Calculated properties

ZrHfO4 (Cmmm, orthorhombic) by PBEsol => conventional cell volume 150.4 Å³, number of atoms in the cell 12